Formula	Symmetry	Functional	Result
Li4Co3Fe(PO4)4	Pm, monoclinic	r2SCAN+U	EFG tensor eigenvalue V_zz for Fe 17.1 ×10²¹ V/m²; electric field gradient asymmetry η at the iron nucleus 0.38
CrPdPt3	C2/m	r2SCAN	EFG tensor eigenvalue V_zz for Cr -1.12 ×10²¹ V/m²; electric field gradient asymmetry η at the chromium nucleus 0.63; Cr quadrupolar coupling constant C_Q (absolute value) 4.06 MHz; highest NQR transition frequency for Cr 2.16 MHz; EFG tensor eigenvalue V_zz for Pd 1.90 ×10²¹ V/m²
intermetallic YNi5Sn2	Immm, orthorhombic	r2SCAN	EFG tensor eigenvalue V_zz for Y 8.76 ×10²¹ V/m²; electric field gradient asymmetry η at the yttrium nucleus 0.25; EFG tensor eigenvalue V_zz for Sn -11.2 ×10²¹ V/m²; electric field gradient asymmetry η at the tin nucleus 0.59
SrRh(PO4)2	C2/m	r2SCAN	EFG tensor eigenvalue V_zz for P -2.74 ×10²¹ V/m²; electric field gradient asymmetry η at the phosphorus nucleus 0.43